According to r2SCAN+rVV10, VS4I (space group P-1, #2) has a volume of the conventional unit cell (Z = 2) of 299.4 Å³ and a volume per atom of 24.95 Å³. At the r²SCAN level, wurtzite aluminium nitride shows a volume of the conventional unit cell (4 atoms) of 41.54 Å³ and a volume per atom of 10.38 Å³. At the GGA-PBEsol level, LaRu2B2 (space group Fddd, #70) shows a volume of the conventional unit cell (40 atoms) of 591.5 Å³. According to GGA-PBE, SrFCl (space group P4/nmm) has a volume of the conventional unit cell (6 atoms) of 122.3 Å³. At the GGA-PBEsol level, RaIrPtO6 (space group P-31c, #163) shows a volume of the conventional unit cell of 279.3 Å³, a number of formula units Z of 2 and a volume per atom of 15.52 Å³. According to PET-MAD-S 1.6+D3(BJ) (machine-learned potential), magnesium dibromide (space group R-3m, #166) has a volume of the conventional unit cell (hexagonal axes, 9 atoms) of 238.3 Å³ and a volume per atom of 26.48 Å³. At the rev-vdW-DF2 level, Ge2Fe2O5 (space group P-3m1) shows a volume of the conventional unit cell of 108.9 Å³, a number of atoms in the cell of 9 and a volume per atom of 12.10 Å³. At the GGA-PBEsol level, CaY2Te2Se2 (space group P2/m, #10) shows a volume of the conventional unit cell of 213.5 Å³ and a number of formula units Z of 1. According to GGA-PBEsol, wurtzite cadmium(II) telluride has a volume of the conventional unit cell of 137.5 Å³ and a number of formula units Z of 2. According to r²SCAN, Ca5Pt2Al (space group I4/mcm, #140) has a volume of the conventional unit cell (32 atoms) of 823.7 Å³. At the MACE-MPA-0 (machine-learned potential) level, KAgB2O4 (space group Cm, #8) shows a volume of the conventional unit cell (16 atoms) of 259.5 Å³. At the r²SCAN level, AlB4O6N (space group P63mc, #186) shows a volume of the conventional unit cell of 180.7 Å³ and a number of formula units Z of 2.